Computed values

- Hf₄Zr₂FeAs₂ (space group Amm2): PBEsol+DMFT linear specific heat coefficient γ 22.500 mJ/(mol K²)
- La₂NiAl₇ (space group I4₁md): r2SCAN meta-GGA E_hull 13 meV atom⁻¹, atomization energy per atom 4.30 eV/atom, density of states at the Fermi level 0.21 per eV per atom, Sommerfeld constant without mass enhancement 4.9 mJ/(mol K²), mass per unit volume 4.33 g/cm³
- KNiSnS3 (space group P21/m): r2SCAN meta-GGA E_hull 54 meV atom⁻¹, atomization energy per atom 3.68 eV/atom, density of states at the Fermi level 0.15 per eV per atom, Sommerfeld constant without mass enhancement 2.04 mJ/(mol K²), mass per unit volume 3.67 g/cm³, ΔE_f with SOC -0.735 eV/atom
- MgPtAuZn (space group F4̄3m): r2SCAN meta-GGA E_hull 56 meV atom⁻¹, atomization energy per atom 3.64 eV/atom, density of states at the Fermi level 0.29 per eV per atom, Sommerfeld constant without mass enhancement 2.76 mJ/(mol K²), mass per unit volume 12.87 g/cm³, ΔE_f with SOC -0.546 eV/atom
- CoTeS2 (space group R-3m): r2SCAN meta-GGA E_hull 90 meV atom⁻¹, atomization energy per atom 3.48 eV/atom, density of states at the Fermi level 0.35 per eV per atom, Sommerfeld constant without mass enhancement 3.32 mJ/(mol K²), mass per unit volume 5.43 g/cm³, ΔE_f with SOC -0.258 eV/atom
- BaAgF4 (space group I4/mcm): r2SCAN meta-GGA heat capacity C_v at 50 K 44.4 J/(mol K), heat capacity C_v at 100 K 85.2 J/(mol K), heat capacity C_v at 200 K 122.4 J/(mol K), heat capacity C_v at 298 K 135.6 J/(mol K), heat capacity C_v at 600 K 145.8 J/(mol K), heat capacity C_v at 1000 K 148.2 J/(mol K)
- glassy SiO₂–CaO–P₂O₅ (52.6 mol% SiO₂, 42.1 mol% CaO, 5.3 mol% P₂O₅): r2SCAN+rVV10 (remark: a learned potential made the glass) vibrational entropy at 300 K 2.01 k_B per atom, phonon zero-point energy 90.2 meV atom⁻¹
- ZrTiSbAs (space group P6₃mc): r2SCAN meta-GGA E_hull 5 meV atom⁻¹, atomization energy per atom 4.94 eV/atom, density of states at the Fermi level 0.34 per eV per atom, Sommerfeld constant without mass enhancement 3.16 mJ/(mol K²), mass per unit volume 6.72 g/cm³, ΔE_f with SOC -0.990 eV/atom
- inverse spinel NiFe2O4 (space group Imma): r2SCAN+U heat capacity C_v at 50 K 11.2 J/(mol K), heat capacity C_v at 100 K 45.5 J/(mol K), heat capacity C_v at 200 K 103.6 J/(mol K), heat capacity C_v at 298 K 133.7 J/(mol K), heat capacity C_v at 600 K 162.4 J/(mol K), heat capacity C_v at 1000 K 170.1 J/(mol K) [experimental value: NiFe2O4 (Fd-3m): heat capacity 34.81 cal/(mol K) (298 K)]
- Ti₃NbSn₂ (space group P3̄m1): r2SCAN meta-GGA E_hull 0.0 meV atom⁻¹, atomization energy per atom 4.88 eV/atom, density of states at the Fermi level 0.54 per eV per atom, Sommerfeld constant without mass enhancement 7.68 mJ/(mol K²), mass per unit volume 7.21 g/cm³, ΔE_f with SOC -0.379 eV/atom
- Sc₃SiC (space group P4/mbm): r2SCAN meta-GGA E_hull 0.0 meV atom⁻¹, atomization energy per atom 5.65 eV/atom, density of states at the Fermi level 0.50 per eV per atom, Sommerfeld constant without mass enhancement 5.85 mJ/(mol K²), mass per unit volume 3.37 g/cm³
- Ba₆PtS₅ (space group C2/m): r2SCAN+rVV10 heat capacity C_v at 50 K 134 J/(mol K), heat capacity C_v at 100 K 228 J/(mol K), heat capacity C_v at 200 K 277 J/(mol K), heat capacity C_v at 298 K 289 J/(mol K), heat capacity C_v at 600 K 296 J/(mol K), heat capacity C_v at 1000 K 299 J/(mol K)
- FeNi₂B₂ (space group C2/m): PBEsol+DMFT linear specific heat coefficient γ 44.910 mJ/(mol K²)
- Nb6NiAs2 (space group P-62m): r2SCAN meta-GGA E_hull 64 meV atom⁻¹, atomization energy per atom 5.87 eV/atom, density of states at the Fermi level 0.81 per eV per atom, Sommerfeld constant without mass enhancement 17.19 mJ/(mol K²), mass per unit volume 8.51 g/cm³
- ScZnGa (space group P6₃/mmc): r2SCAN meta-GGA E_hull 41 meV atom⁻¹, atomization energy per atom 3.36 eV/atom, density of states at the Fermi level 0.61 per eV per atom, Sommerfeld constant without mass enhancement 4.29 mJ/(mol K²), mass per unit volume 5.76 g/cm³
- Y₃MgAgAu₂In₂ (space group Amm2): r2SCAN meta-GGA E_hull 0.0 meV atom⁻¹, atomization energy per atom 3.90 eV/atom, density of states at the Fermi level 0.49 per eV per atom, Sommerfeld constant without mass enhancement 10.44 mJ/(mol K²), mass per unit volume 8.27 g/cm³, ΔE_f with SOC -0.745 eV/atom